Computed values

[r²SCAN+rVV10] a-Hf-Sc-Al-O-N (cation ratio Hf:Sc:Al = 70:18:12, N/(N+O) = 0.5) (remark: a learned potential made the glass): harmonic heat capacity at 500 K = 0.345 J/(g K), harmonic heat capacity at 600 K = 0.358 J/(g K)
[r²SCAN+rVV10] amorphous Bi50Pb50 oxide (remark: a learned potential made the glass; the cells have voids): harmonic heat capacity at 100 K = 0.128 J/(g K), harmonic heat capacity at 150 K = 0.162 J/(g K), harmonic heat capacity at 200 K = 0.186 J/(g K), harmonic heat capacity at 250 K = 0.202 J/(g K), harmonic heat capacity at 300 K = 0.213 J/(g K), harmonic heat capacity at 400 K = 0.226 J/(g K)